{"formula": "InAsTe3", "sg": "P2_1/m", "xc": "r2SCAN+rVV10", "constant-volume heat capacity at 50 K [J/(mol K)]": 69.0, "constant-volume heat capacity at 100 K [J/(mol K)]": 104.0, "constant-volume heat capacity at 200 K [J/(mol K)]": 119.0, "constant-volume heat capacity at 298 K [J/(mol K)]": 122.0, "constant-volume heat capacity at 600 K [J/(mol K)]": 124.0, "constant-volume heat capacity at 1000 K [J/(mol K)]": 124.5}
{"formula": "Cu2Pd5Ta", "sg": "I4/mmm", "xc": "r2SCAN", "constant-volume heat capacity at 50 K [J/(mol K)]": 62.4, "constant-volume heat capacity at 100 K [J/(mol K)]": 137.6, "constant-volume heat capacity at 200 K [J/(mol K)]": 180.8, "constant-volume heat capacity at 298 K [J/(mol K)]": 190.4, "constant-volume heat capacity at 600 K [J/(mol K)]": 197.6, "constant-volume heat capacity at 1000 K [J/(mol K)]": 198.4}